{"compound": "CaNiPd", "space_group": "Imma", "method": "r²SCAN", "elastic stiffness constant C11 [GPa]": 163, "elastic stiffness constant C12 [GPa]": 63.6, "elastic stiffness constant C13 [GPa]": 83.8, "elastic stiffness constant C22 [GPa]": 173, "elastic stiffness constant C23 [GPa]": 76.3, "elastic stiffness constant C33 [GPa]": 145}
{"compound": "MgMo3S4", "space_group": "P-1", "method": "r²SCAN", "elastic stiffness constant C24 [GPa]": 11.3, "elastic stiffness constant C25 [GPa]": 0.3, "elastic stiffness constant C26 [GPa]": -9.9, "elastic stiffness constant C34 [GPa]": -15.0, "elastic stiffness constant C35 [GPa]": 15.5, "elastic stiffness constant C36 [GPa]": -0.3}
{"compound": "Se2S", "space_group": "C2", "method": "r²SCAN+rVV10", "elastic stiffness constant C11 [GPa]": 22.2, "elastic stiffness constant C12 [GPa]": 6.9, "elastic stiffness constant C13 [GPa]": 18.7, "elastic stiffness constant C22 [GPa]": 19.2, "elastic stiffness constant C23 [GPa]": 18.4, "elastic stiffness constant C33 [GPa]": 96.7}
{"compound": "barentsite (Na7Al(CO3)2(HCO3)2F4)", "method": "r²SCAN", "elastic stiffness constant C11 [GPa]": 85.8, "elastic stiffness constant C12 [GPa]": 38.2, "elastic stiffness constant C13 [GPa]": 32.7, "elastic stiffness constant C22 [GPa]": 86.4, "elastic stiffness constant C23 [GPa]": 29.4, "elastic stiffness constant C33 [GPa]": 150}
{"compound": "Y7RhBr12", "space_group": "R-3", "method": "r²SCAN+rVV10", "elastic stiffness constant C15 [GPa]": -1.3}
{"compound": "Ba2SiO4", "space_group": "P21/m", "method": "r²SCAN", "elastic stiffness constant C44 [GPa]": 20.0, "elastic stiffness constant C55 [GPa]": 23.2, "elastic stiffness constant C66 [GPa]": 23.0, "elastic stiffness constant C15 [GPa]": -23.7, "elastic stiffness constant C25 [GPa]": -5.6, "elastic stiffness constant C35 [GPa]": -25.4}
{"compound": "Hf2TiNbC4", "space_group": "P2/m", "method": "r²SCAN", "elastic stiffness constant C46 [GPa]": 8.8}
{"compound": "Cu3TaTe2Se2", "space_group": "Cmm2", "method": "r²SCAN+rVV10", "elastic stiffness constant C44 [GPa]": 23.7, "elastic stiffness constant C55 [GPa]": 22.1, "elastic stiffness constant C66 [GPa]": 27.6}
{"compound": "MgIn2", "space_group": "Immm", "method": "r²SCAN", "elastic stiffness constant C11 [GPa]": 63.7, "elastic stiffness constant C12 [GPa]": 31.5, "elastic stiffness constant C13 [GPa]": 42.4, "elastic stiffness constant C22 [GPa]": 79.6, "elastic stiffness constant C23 [GPa]": 31.9, "elastic stiffness constant C33 [GPa]": 62.6}
{"compound": "MnPd4Zn3", "space_group": "Pmmm", "method": "r²SCAN", "elastic stiffness constant C44 [GPa]": 74.3, "elastic stiffness constant C55 [GPa]": 83.3, "elastic stiffness constant C66 [GPa]": 83.3}
{"compound": "ordered K0.5Na0.5O3", "space_group": "P-1", "method": "r²SCAN", "elastic stiffness constant C24 [GPa]": 1.7, "elastic stiffness constant C25 [GPa]": 0.1, "elastic stiffness constant C26 [GPa]": -7.2, "elastic stiffness constant C34 [GPa]": 0.6, "elastic stiffness constant C35 [GPa]": 3.1, "elastic stiffness constant C36 [GPa]": 3.6}
{"compound": "La2Zr2O7", "space_group": "C2/m", "method": "r²SCAN", "elastic stiffness constant C11 [GPa]": 223, "elastic stiffness constant C12 [GPa]": 96.2, "elastic stiffness constant C13 [GPa]": 92.9, "elastic stiffness constant C22 [GPa]": 113, "elastic stiffness constant C23 [GPa]": 77.4, "elastic stiffness constant C33 [GPa]": 130}
{"compound": "Fe2SbSe3", "space_group": "Pm", "method": "r²SCAN", "elastic stiffness constant C11 [GPa]": 92.4, "elastic stiffness constant C12 [GPa]": 39.3, "elastic stiffness constant C13 [GPa]": 25.5, "elastic stiffness constant C22 [GPa]": 88.5, "elastic stiffness constant C23 [GPa]": 27.5, "elastic stiffness constant C33 [GPa]": 111}
{"compound": "LaIr4Zn", "space_group": "P-6m2", "method": "r²SCAN", "elastic stiffness constant C11 [GPa]": 319, "elastic stiffness constant C12 [GPa]": 161, "elastic stiffness constant C13 [GPa]": 135, "elastic stiffness constant C33 [GPa]": 413, "elastic stiffness constant C44 [GPa]": 79.0}
{"compound": "Ti2CoNiIr2Ga2", "space_group": "P-4m2", "method": "r²SCAN", "elastic stiffness constant C11 [GPa]": 336, "elastic stiffness constant C12 [GPa]": 105, "elastic stiffness constant C13 [GPa]": 193, "elastic stiffness constant C33 [GPa]": 249, "elastic stiffness constant C44 [GPa]": 115, "elastic stiffness constant C66 [GPa]": 25.7}
{"compound": "ScZr5N6", "space_group": "C2/m", "method": "r²SCAN", "elastic stiffness constant C46 [GPa]": 34.0}